Formula  Space group  Method  Energy above hull [meV/atom]  Cohesive energy [eV/atom]  States at Fermi level [per eV per atom]  Unenhanced Sommerfeld coefficient [mJ/(mol K²)]  Density [g/cm³]
GaCu3Ca2Sr2O9  #46  DFT (r2SCAN)  15  4.92  0.16  6.6  5.17